{"formula": "Ag2WS4", "sg": "I-42m", "xc": "r2SCAN+rVV10", "unit-cell volume (14 atoms) [Å³]": 335.3}
{"formula": "Pb7S3Se4", "sg": "C2/m", "xc": "PBEsol", "unit cell volume [Å³]": 762.3, "number of formula units Z": 2}
{"formula": "cesium lutetium sulfide (CsLuS2)", "sg": "R-3m", "xc": "PBEsol", "unit cell volume (hexagonal axes, 12 atoms) [Å³]": 320.6}
{"formula": "ordered InP0.2As0.8", "sg": "I-4m2", "xc": "rev-vdW-DF2", "volume of the conventional unit cell (20 atoms) [Å³]": 580.5}
{"formula": "indium gallium protactinium chloride (InGa2PaCl8)", "sg": "P2/m", "xc": "r2SCAN+rVV10", "conventional cell volume [Å³]": 370.4, "number of formula units Z": 1}
{"formula": "indium arsenide (InAs)", "xc": "PBEsol", "unit cell volume [Å³]": 226.2, "number of formula units Z": 4}
{"formula": "gallium aluminum arsenide (GaAl2As3)", "sg": "C222", "xc": "LDA", "volume of the unit cell [Å³]": 536.9, "number of formula units Z": 4}
{"formula": "vanadium tungsten chloride (VWCl5)", "sg": "C2/m", "xc": "r2SCAN+U+rVV10", "cell volume V (Z = 4) [Å³]": 642.3}
{"formula": "A15 Nb3Al", "sg": "Pm-3n", "xc": "r2SCAN", "unit cell volume [Å³]": 139.3, "number of formula units Z": 2}
{"formula": "BaSr3Ca2Mo2O12", "sg": "P-4m2", "xc": "PBE", "cell volume [Å³]": 291.9, "number of atoms in the cell": 20}
{"formula": "BN", "sg": "Fmm2", "xc": "LDA", "unit-cell volume [Å³]": 70.28, "number of atoms in the cell": 8}
{"formula": "Zr-Pt-Ga-Bi compound Zr2Pt2GaBi", "sg": "I-42d", "xc": "PBEsol", "volume of the conventional unit cell (24 atoms) [Å³]": 502.4}
{"formula": "Sr2MnReO6", "sg": "Fm-3m", "xc": "PBEsol", "remark": "doubtful", "cell volume (Z = 4) [Å³]": 472.2}
{"formula": "CuSbF6", "sg": "Fm-3m", "xc": "r2SCAN", "volume of the unit cell (32 atoms) [Å³]": 524.8}
{"formula": "LiTlC", "sg": "F-43m", "xc": "r2SCAN", "unit cell volume [Å³]": 171.2, "number of formula units Z": 4}
{"formula": "AlIn3N2P2", "sg": "R3m", "xc": "LDA", "unit-cell volume (hexagonal axes) [Å³]": 872.6, "number of formula units Z": 6}
{"formula": "lanthanum scandium nitride (LaSc2N3)", "sg": "P-3m1", "xc": "PBEsol", "unit cell volume [Å³]": 79.26, "number of atoms in the cell": 6}
{"formula": "HfReS2Se2", "sg": "P-3m1", "xc": "LDA", "volume of the conventional unit cell [Å³]": 117.1, "number of atoms in the cell": 6}
{"formula": "lead vanadium oxide (PbVO4)", "sg": "C2/c", "xc": "r2SCAN+U", "volume of the conventional unit cell [Å³]": 755.0, "number of atoms in the cell": 48, "volume per atom [Å³]": 15.73}
{"formula": "indium rhodium plutonium oxide (InRhPuO6)", "sg": "P-31c", "xc": "r2SCAN+U", "unit cell volume (18 atoms) [Å³]": 223.6}
{"formula": "Mo4Ag", "sg": "Fmmm", "xc": "EAM (force field)", "cell volume (20 atoms) [Å³]": 322.5}
{"formula": "Na3LaTb2S6", "sg": "C2/m", "xc": "r2SCAN", "unit cell volume [Å³]": 570.0, "number of atoms in the cell": 24}
{"formula": "PbSi5C6", "sg": "Cm", "xc": "GFN1-xTB (tight binding)", "volume of the unit cell [Å³]": 289.9, "number of atoms in the cell": 24}
{"formula": "Rb3FeAs2O8", "sg": "C2/m", "xc": "PBE+U", "conventional cell volume [Å³]": 459.5, "number of atoms in the cell": 28, "volume per atom [Å³]": 16.41}
{"formula": "hafnium vanadium niobium nitride (HfVNb2N4)", "sg": "P2/m", "xc": "PBE", "unit cell volume (Z = 1) [Å³]": 84.18}
{"formula": "SnPbGe2", "sg": "Pmc21", "xc": "HSE06", "unit cell volume [Å³]": 241.2, "number of formula units Z": 2, "volume per atom [Å³]": 30.16}
{"formula": "Nb-Au compound NbAu2", "sg": "Immm", "xc": "PET-OMat-S (machine-learned potential)", "unit cell volume [Å³]": 105.3, "number of formula units Z": 2}
{"formula": "Ti-Mn-Ir compound TiMnIr2", "sg": "Fm-3m", "xc": "r2SCAN", "volume of the unit cell [Å³]": 231.7, "number of formula units Z": 4}
{"formula": "(NH4)2NaFeF6", "sg": "Fm-3m", "xc": "r2SCAN+U", "unit-cell volume [Å³]": 619.9, "number of atoms in the cell": 72}
{"formula": "calcium indium chloride (CaIn2Cl6)", "sg": "C2/c", "xc": "r2SCAN+rVV10", "cell volume V (36 atoms) [Å³]": 1161}
{"formula": "ZnGa2GeAs4", "sg": "I-42m", "xc": "r2SCAN", "conventional cell volume [Å³]": 362.7, "number of atoms in the cell": 16, "volume per atom [Å³]": 22.67}
{"formula": "barium calcium molybdenum oxide (Ba2CaMoO6)", "sg": "Fm-3m", "xc": "PBEsol", "volume of the conventional unit cell [Å³]": 585.2, "number of formula units Z": 4}